First-principles data

## MgNi6Ga [P4/mmm]
HSE06 results
bulk elastic modulus: 153 GPa

## HfPd4Au5 [P-1]
r²SCAN results
Hf-5d N(E_F) per eV per Hf atom: 0.61
Pd-4d N(E_F) per eV per Pd atom: 0.21
Au-5d N(E_F) per eV per Au atom: 0.10

## KSr2PuO6 [P21/c]
HSE06 results
calculated smallest direct gap: 3.46 eV

## Ra2VCl6 [P21/c]
r2SCAN+U+rVV10 results
mean V spin moment together with the spin it induces in its surroundings: 3 μ_B